| compound | space group | case | theory | remark | result |
|---|---|---|---|---|---|
| AlCrCu₂O₄ | P3̄m1 | at 600 K | r2SCAN+U | - | lattice thermal conductivity 22 W/m-K; lattice thermal conductivity κ_pure of isotopically pure material 22 W/m-K; lattice thermal conductivity at a crystallite size of 100 nm 14 W/m-K; lattice thermal diffusivity 5.9 mm²/s; ρc_v 3.65 MJ/(m³ K); heat-capacity-weighted anharmonic phonon linewidth as a percentage of frequency 2.8 |
| MnOF | C2/m | at 600 K | r2SCAN+U | - | lattice thermal conductivity 7.3 W/m-K; lattice thermal conductivity κ_pure of isotopically pure material 7.3 W/m-K; lattice thermal conductivity at a crystallite size of 100 nm 6.0 W/m-K; lattice thermal diffusivity 2.1 mm²/s; ρc_v 3.47 MJ/(m³ K); heat-capacity-weighted anharmonic phonon linewidth as a percentage of frequency 4.1 |
| BaCdO₂ | Pnma | at 300 K | DFT-r2SCAN | - | κ_ph ∥ a 3.5 W/m-K; b-direction phonon thermal conductivity k_ph 4.0 W/m-K; lattice thermal conductivity κ_l in the c direction 3.5 W/m-K |
| BaS₆Sn₃ | P2₁/m | at 300 K | r2SCAN+rVV10 | - | κ_ph ∥ a 1.0 W/m-K; b-direction phonon thermal conductivity k_ph 1.7 W/m-K; lattice thermal conductivity κ_l in the c direction 1.2 W/m-K |
| MgO₂Sr | Pnma | at 600 K | DFT-r2SCAN | - | κ_ph ∥ a 3.5 W/m-K; b-direction phonon thermal conductivity k_ph 4.8 W/m-K; lattice thermal conductivity κ_l in the c direction 2.6 W/m-K |
| Hf₅Si₃ | P6₃/mcm | at 600 K | DFT-r2SCAN | metallic, and in good metals electrons carry most of the heat; by r2SCAN, their part is 20 W/(m K) at 300 K; the lattice part leaves out scattering by electrons, so may be too high | κ_ph ∥ a 6.2 W/m-K; b-direction phonon thermal conductivity k_ph 6.2 W/m-K; lattice thermal conductivity κ_l in the c direction 13 W/m-K |
| ordered Ba₀.₅Ca₀.₅As | P6̄m2 | at 300 K | r2SCAN+rVV10 | - | lattice thermal conductivity 4.4 W/m-K; lattice thermal conductivity κ_pure of isotopically pure material 4.4 W/m-K; lattice thermal conductivity at a crystallite size of 100 nm 3.0 W/m-K; lattice thermal diffusivity 3.5 mm²/s; ρc_v 1.28 MJ/(m³ K); heat-capacity-weighted anharmonic phonon linewidth as a percentage of frequency 2.0 |
| MoO₁₂Sc₆ | R3̄ | at 300 K | DFT-r2SCAN | - | κ_ph ∥ a 4.4 W/m-K; b-direction phonon thermal conductivity k_ph 4.4 W/m-K; lattice thermal conductivity κ_l in the c direction 6.3 W/m-K |
| AuBaO₂ | C2/m | at 300 K | DFT-r2SCAN | - | lattice thermal conductivity 3.5 W/m-K; lattice thermal conductivity κ_pure of isotopically pure material 3.5 W/m-K; lattice thermal conductivity at a crystallite size of 100 nm 2.7 W/m-K; lattice thermal diffusivity 1.8 mm²/s; ρc_v 1.98 MJ/(m³ K); heat-capacity-weighted anharmonic phonon linewidth as a percentage of frequency 3.2 |
| A15 Cr₃Ge | - | at 300 K | DFT-r2SCAN | metallic, and in good metals electrons carry most of the heat; the lattice part leaves out scattering by electrons, so may be too high | lattice thermal conductivity 19 W/m-K; lattice thermal conductivity κ_pure of isotopically pure material 21 W/m-K; lattice thermal conductivity at a crystallite size of 100 nm 14 W/m-K; lattice thermal diffusivity 6.3 mm²/s; ρc_v 2.96 MJ/(m³ K); heat-capacity-weighted anharmonic phonon linewidth as a percentage of frequency 0.33 |
| MgZnHfO4 | Imma | at 300 K | DFT-r2SCAN | - | κ_ph ∥ a 11 W/m-K; b-direction phonon thermal conductivity k_ph 16 W/m-K; lattice thermal conductivity κ_l in the c direction 9.7 W/m-K |
| NiMnP2O7 | C2 | at 300 K | r2SCAN+U | - | κ_ph ∥ a 1.5 W/m-K |
| B₂F₂O₃Pb | P31m | at 600 K | DFT-r2SCAN | - | κ_ph ∥ a 5.8 W/m-K; b-direction phonon thermal conductivity k_ph 5.8 W/m-K; lattice thermal conductivity κ_l in the c direction 2.0 W/m-K |
| Ba₃InLaS₆ | R3̄c | at 600 K | r2SCAN+rVV10 | - | lattice thermal conductivity 1.0 W/m-K; lattice thermal conductivity κ_pure of isotopically pure material 1.0 W/m-K; lattice thermal conductivity at a crystallite size of 100 nm 0.87 W/m-K; lattice thermal diffusivity 0.70 mm²/s; ρc_v 1.49 MJ/(m³ K); heat-capacity-weighted anharmonic phonon linewidth as a percentage of frequency 6.4 |
| SrBi2Se4 | R-3m | at 300 K | r2SCAN+rVV10 | - | lattice thermal conductivity 2.2 W/m-K; lattice thermal conductivity κ_pure of isotopically pure material 2.2 W/m-K; lattice thermal conductivity at a crystallite size of 100 nm 1.6 W/m-K; lattice thermal diffusivity 1.6 mm²/s; ρc_v 1.37 MJ/(m³ K); heat-capacity-weighted anharmonic phonon linewidth as a percentage of frequency 2.7 |
| orthorhombic Co₂Si | - | at 600 K | DFT-r2SCAN | metallic, and in good metals electrons carry most of the heat; the lattice part leaves out scattering by electrons, so may be too high | κ_ph ∥ a 3.5 W/m-K; b-direction phonon thermal conductivity k_ph 5.2 W/m-K; lattice thermal conductivity κ_l in the c direction 4.7 W/m-K |